First-principles data

HISS gives an isolated sheet of RhBr₃ (C2/m, No. 12) (1-layer-thick film) an average electron effective mass of 1.54 m0.
r2SCAN meta-GGA predicts that a self-localized electron in Sn₂ZnO₅ (Cmcm, No. 63) (remark: no self-trapped carrier was found) has an energy gain of the trapped state over the delocalized state of 0.00 eV.
r2SCAN+rVV10 predicts that Ba2PdCuBi2 (P-6m2) has an absorptive part ε_2 of the interband dielectric function averaged from 800 to 2500 nm of 10.
r2SCAN meta-GGA gives Sn₃Sc (Cmcm, No. 63) a density of states at the Fermi level of 0.37 per eV per atom.
dielectric-dependent PBE0 gives a-Sc₀.₈Al₀.₂O₁.₅/Si (remark: a learned potential made the glass; this method failed its lab check) a theoretical band-gap energy of the gate insulator of 6.037 eV.
r2SCAN+rVV10 gives CsRbHI3 (Cmcm) a number of 5p electrons per cesium atom in filled states of 6.0, a Cs 5p-band center vs. VBM (occupied states) of -7.32 eV, a number of 4p electrons per rubidium atom in filled states of 6.0, a Rb 4p-band center vs. VBM (occupied states) of -9.79 eV, a number of 1s electrons per hydrogen atom in filled states of 0.7 and a H 1s-band center vs. VBM (occupied states) of -4.71 eV.
PET-MAD-S 1.6 (machine-learned potential) gives Ag₆IrSc (Fm3̄m, No. 225) a softest optical mode frequency at q = 0 (negative if unstable) of 73.46 cm^-1.
a search for hops corrected in HSE06 (with a learned potential, which alone relaxed some or all structures) gives ferroelectric perovskite TiCdO₃ (Pna2₁, No. 33) (ion: O, by: vacancy, directions: 3) (remark: here with no correction for the supercell's size) a HSE06 hybrid-functional 3D percolation barrier for oxygen vacancy hopping of 0.39 eV.
r2SCAN meta-GGA gives Pt₆MnHf (P4/mmm, No. 123) a Mn quadrupolar coupling constant C_Q (absolute value) of 3.87 MHz and a position of the highest-frequency peak in the manganese NQR spectrum of 1.16 MHz.
r2SCAN meta-GGA predicts that Pd₂BiO₄ (I4₁/a, No. 88) has an average partial charge on bismuth by Bader partitioning of 2.07 e, an average partial charge on palladium by Bader partitioning of 0.99 e and an average partial charge on oxygen by Bader partitioning of -1.01 e.
HSE06 hybrid DFT predicts that GaIn₄AgSe₈ (P4̄2m, No. 111) has a theoretical minimum direct energy gap of 1.38 eV and a theoretical E_g^SOC of 1.29 eV.
r2SCAN meta-GGA gives D03 Mn₃Si (remark: metallic, and in good metals electrons carry most of the heat) a PBEsol Wiedemann-Franz electronic thermal conductivity κ_el at 300 K of 18 W/m·K, a B/G of 2.39, a longitudinal sound velocity of 6.51 km/s, a transverse speed of sound of 3.37 km/s, an average sound speed v_avg of 3.77 km/s, a characteristic Debye temperature Θ of 501 K and an amorphous limit of the lattice thermal conductivity of 1.5 W/m·K.